Calculated properties

With DFT (PBE), we obtain for CuMn2InSe4 in P42/nmc an enthalpy of formation of -0.39 eV atom⁻¹.
With r2SCAN+rVV10, we obtain for MoSi2P4 in #194 a magnetization M of 0.00 Bohr magnetons per atom.
With PBE0@PBE, we obtain for zinc-blende ZnS in F-43m (at 6 GPa) a calculated energy gap of 4.49 eV. Experiment gives ZnS (sphalerite, F-43m) a band gap of 3.8 eV (p-type).
Calculations on KCuMnS2 in #66 with HSE06 hybrid DFT yield a calculated energy gap of 2.94 eV.
With r2SCAN meta-GGA, we obtain for cubic NaMn7O12 an enthalpy of formation of -2.07 eV atom⁻¹.
With r2SCAN+rVV10, we obtain for SnBr2 in Pbcn a theoretical density of 4.28 g/cc, an energy above the lowest-energy combination of other phases of 45 meV per atom and a cohesive energy of 2.93 eV atom⁻¹. As measured, SnBr2 (Pnma) has a density of 4.92 g/cm³ and a cohesive energy of 193 kcal/mol (298 K).
Calculations on LiMoO2 in #166 with derived from harmonic phonons (r2SCAN+U, with PBEsol+U's Born charges) yield a r2SCAN+U lattice heat capacity per unit volume at 298 K in the harmonic approximation of 3.21 MJ/(m³·K).
Calculations on LiMoSbO6 in #60 with r2SCAN with independent particles and HSE06's gap, at 589 nm yield a double refraction at 589 nm (if that is longer than the direct-gap wavelength) of 0.241 and an index of refraction at λ = 589 nm (if hν is below the direct bandgap) of 2.41.